Computed values

* Dy2O3(110) [Ia-3]/Cu3VS4(110) [P-43m] heterostructure: r²SCAN+rVV10 with HSE06 band edges (remark: 4f levels left out) valence offset (film less substrate) -1.94 eV, conduction offset (film less substrate) 1.55 eV